Calculated properties

Within r2SCAN meta-GGA, ScZr<sub>8</sub> in I4/mmm is found to have a formation energy relative to the convex hull of 88 meV atom⁻¹, a cohesive energy (E<sub>coh</sub>) of 5.44 eV per atom, a D(E<sub>F</sub>) of 1.49 per eV per atom, an unrenormalized Sommerfeld coefficient γ<sub>0</sub> of 31.68 mJ/(mol K²) and a ρ<sub>calc</sub> of 6.12 g/cc.